Compound  Space group  Theory  Result
CuPt-ordered InGaSb₂  -  WC  volume of the conventional unit cell (hexagonal axes) 384.4 Å³; number of formula units Z 3
N-phase NaNbO₃  -  r²SCAN+U  volume of the conventional unit cell (hexagonal axes) 359.1 Å³; number of atoms in the cell 30
SiH  P-3m1  rev-vdW-DF2  volume of the conventional unit cell (4 atoms) 64.60 Å³
Li₂Sn₃GeTe₆  C2/m  r2SCAN  volume of the conventional unit cell (24 atoms) 674.4 Å³
VTiSiC₃  P3m1  AM05  volume of the conventional unit cell (6 atoms) 68.45 Å³
Si₅C₃  P4̄3m  PBEsol  volume of the conventional unit cell 99.85 Å³; number of atoms in the cell 8
Ba₃NiO₄ (barium nickel oxide)  R3̄c  r2SCAN  volume of the conventional unit cell (hexagonal axes) 884.1 Å³; number of formula units Z 6
Ru-Rh compound Ru₃Rh  Cmcm  PET-OMAD-S (machine-learned potential)  volume of the conventional unit cell 213.3 Å³; number of formula units Z 4; volume per atom 13.33 Å³
K2PdO2  Immm  HSE06  volume of the conventional unit cell (Z = 2) 162.6 Å³; volume per atom 16.26 Å³
Ti-Mo-V compound TiMo₂V  F4̄3m  r2SCAN  volume of the conventional unit cell (16 atoms) 241.5 Å³
PbSi₃C₃Sn  Cm  PBE  volume of the conventional unit cell 259.3 Å³; number of atoms in the cell 16
Be₃Zn₃Se₃TeS₂  P31m  MACE-MPA-0 (machine-learned potential)  volume of the conventional unit cell (Z = 1) 244.7 Å³
AlB2-type ScB2  P6/mmm  r2SCAN  volume of the conventional unit cell 30.15 Å³; number of formula units Z 1; volume per atom 10.05 Å³
Ti-Ni compound Ti₂Ni  I4/mcm  HSE12  volume of the conventional unit cell 174.9 Å³; number of atoms in the cell 12; volume per atom 14.58 Å³
Mn₂IrCo₂AuAl₂  Imma  PBEsol  volume of the conventional unit cell (Z = 4) 416.9 Å³
V-W-Al compound V₃W₂Al  P4/mmm  PET-OMat-S (machine-learned potential)  volume of the conventional unit cell 87.94 Å³; number of atoms in the cell 6
LaYN₂ (lanthanum yttrium nitride)  P4/mmm  r2SCAN  volume of the conventional unit cell (4 atoms) 67.00 Å³
Pd-Cu compound PdCu₄  C2/m  r²SCAN+rVV10  volume of the conventional unit cell (10 atoms) 120.4 Å³
CrB-type NbB  -  RPBE  volume of the conventional unit cell 92.84 Å³; number of formula units Z 4; volume per atom 11.61 Å³
Cs₃CrO₈ (cesium chromium oxide)  I4̄2m  PET-OMat-S (machine-learned potential)  volume of the conventional unit cell (Z = 2) 462.3 Å³
Mg-La compound Mg₃La  Fm3̄m  PET-OMAD-S (machine-learned potential)  volume of the conventional unit cell 416.2 Å³; number of formula units Z 4
Nb-Ag compound NbAg₃  P4/nmm  HSE06  volume of the conventional unit cell (8 atoms) 143.9 Å³; volume per atom 17.98 Å³
Sn₅Se₄Te  R3̄m  PET-MAD-S 1.6 (machine-learned potential)  volume of the conventional unit cell (hexagonal axes) 852.0 Å³; number of formula units Z 3
Ag-Ni-Cu compound AgNiCu₂  Cm  PBE  volume of the conventional unit cell 106.6 Å³; number of atoms in the cell 8